Within DFT (r2SCAN), a dilute Ga solute in Ba2In (space group Pnma) (remark: it replaces In; with a chemical potential of -1.0 eV for the replaced atom) is found to have a heat of solution ΔH_sol from the pure element of -0.66 eV.
The dilute limit of Ag doping in D8m W5Si3 was studied in DFT (r2SCAN) (remark: it replaces W; with a chemical potential of 0.0 eV for the replaced atom), where its heat of solution ΔH_sol from the pure element equals 1.99 eV.
A dilute Sc solute in YSi2 (space group P6/mmm) was studied in DFT (r2SCAN) (remark: it replaces Y; with a chemical potential of -1.93 eV for the replaced atom), where its heat of solution ΔH_sol from the pure element equals -1.24 eV.
Within DFT (r2SCAN), the dilute limit of Zn doping in BaIr2Si2 (space group P2_1/c) (remark: it replaces Si; with a chemical potential of -1.85 eV for the replaced atom) is found to have a heat of solution ΔH_sol from the pure element of -0.20 eV.
Within DFT (r2SCAN), the dilute limit of Sn doping in L10 MnAl (remark: it replaces Al; with a chemical potential of -0.6 eV for the replaced atom) is found to have a heat of solution ΔH_sol from the pure element of 0.37 eV.
Within DFT (r2SCAN), the dilute limit of Sb doping in Co3NiSi8 (space group Pm-3m) (remark: it replaces Si; with a chemical potential of -0.3 eV for the replaced atom) is found to have a heat of solution ΔH_sol from the pure element of 1.52 eV.
The dilute limit of Mg doping in TiAl3 (space group I4/mmm) was studied in DFT (r2SCAN) (remark: it replaces Ti; with a chemical potential of -1.75 eV for the replaced atom), where its heat of solution ΔH_sol from the pure element equals 0.41 eV.
The dilute limit of Zn doping in Hf5Te4 (space group I4/m) was studied in DFT (r2SCAN) (remark: it replaces Hf; with a chemical potential of -0.25 eV for the replaced atom), where its heat of solution ΔH_sol from the pure element equals 0.76 eV.
Within DFT (r2SCAN), the dilute limit of Ga doping in Ni3PdSi4 (space group P2_1/m) (remark: it replaces Si; with a chemical potential of -0.1 eV for the replaced atom) is found to have a heat of solution ΔH_sol from the pure element of -0.22 eV.
The dilute limit of Al doping in Ti3TaN4 (space group Pm-3m) was studied in DFT (r2SCAN) (remark: it replaces Ta; with a chemical potential of -1.56 eV for the replaced atom), where its heat of solution ΔH_sol from the pure element equals -1.60 eV.
The dilute limit of Fe doping in LaRh2Ge2 (space group I4/mmm) was studied in DFT (r2SCAN) (remark: it replaces Rh; with a chemical potential of -1.11 eV for the replaced atom), where its heat of solution ΔH_sol from the pure element equals 0.31 eV.
The dilute limit of Ta doping in Sr2CoScAsO3 (space group P4/nmm) was studied in DFT (r2SCAN) (remark: it replaces Sc; with a chemical potential of -4.69 eV for the replaced atom), where its heat of solution ΔH_sol from the pure element equals -2.60 eV.
The dilute limit of In doping in anti-CdI2-type Ta2C was studied in DFT (r2SCAN) (remark: it replaces Ta; with a chemical potential of -0.64 eV for the replaced atom), where its heat of solution ΔH_sol from the pure element equals 2.68 eV.
Within DFT (r2SCAN), the dilute limit of Ba doping in Zr4CuP (space group P4/mcc) (remark: it replaces Cu; with a chemical potential of -0.27 eV for the replaced atom) is found to have a heat of solution ΔH_sol from the pure element of 2.61 eV.
Within DFT (r2SCAN), a dilute Cr solute in L12 Ni3Pt (space group Pm-3m) (remark: it replaces Ni; with a chemical potential of -0.05 eV for the replaced atom) is found to have a heat of solution ΔH_sol from the pure element of -0.15 eV.
Within DFT (r2SCAN), a dilute O solute on N's site in Hf5Al3N (space group P63/mcm) (remark: with a chemical potential of -3.75 eV for the replaced atom) is found to have a heat of solution ΔH_sol from the pure element of -5.57 eV.